{"formula": "CuAu-ordered CuInTe2", "xc": "GGA-PBE", "volume of the unit cell (Z = 1) [Å³]": 125.3}
{"formula": "Sn3C2Ge", "sg": "#36", "xc": "PET-MAD-S 1.6 (machine-learned potential)", "volume of the unit cell [Å³]": 467.3, "number of formula units Z": 4}
{"formula": "Bi2RuFeO6", "sg": "#146", "xc": "CHGNet 0.3.0 (machine-learned potential)", "volume of the unit cell (hexagonal axes, Z = 3) [Å³]": 392.4, "volume per atom [Å³]": 13.08}
{"formula": "Ti3Fe2Ga3", "sg": "P-62m", "xc": "SevenNet-l3i5 (machine-learned potential)", "volume of the unit cell [Å³]": 111.0, "number of atoms in the cell": 8}
{"formula": "W5Si6", "sg": "#139", "xc": "r²SCAN", "volume of the unit cell (22 atoms) [Å³]": 305.1}
{"formula": "Ca2GaGe", "sg": "#38", "xc": "r²SCAN", "volume of the unit cell [Å³]": 202.8, "number of atoms in the cell": 8}
{"formula": "Sb2SnSe5", "sg": "#1", "xc": "PET-OMAD-S+D3(BJ) (machine-learned potential)", "volume of the unit cell (Z = 1) [Å³]": 226.0}
{"formula": "YbCl2", "sg": "Pbca", "xc": "BEEF-vdW", "volume of the unit cell (24 atoms) [Å³]": 648.0, "volume per atom [Å³]": 27.00}
{"formula": "Sr2Bi2O2S3", "sg": "#12", "xc": "GGA-PBEsol", "volume of the unit cell (18 atoms) [Å³]": 399.1, "volume per atom [Å³]": 22.17}
{"formula": "Ta3Au", "sg": "#123", "xc": "LDA", "volume of the unit cell [Å³]": 67.93, "number of atoms in the cell": 4}
{"formula": "Cu6MnCm4S10", "sg": "#2", "xc": "r²SCAN", "volume of the unit cell (21 atoms) [Å³]": 386.6}
{"formula": "Cu6Zn3Ga", "sg": "#11", "xc": "r²SCAN", "volume of the unit cell [Å³]": 247.0, "number of atoms in the cell": 20}